At the HSE06 + spin-orbit coupling level, valence-band holes in Mg$_{2}$Ti$_{3}$O$_{8}$ in P6$_{3}$mc, #186 shows a Seebeck coefficient at 900 K (doping 1e+18 per cm³) of 892 μV/K, a Seebeck coefficient at 900 K (doping 1e+19 per cm³) of 694 μV/K, a Seebeck coefficient at 900 K (doping 1e+20 per cm³) of 495 μV/K and a Seebeck coefficient at 900 K (doping 1e+21 per cm³) of 296 μV/K.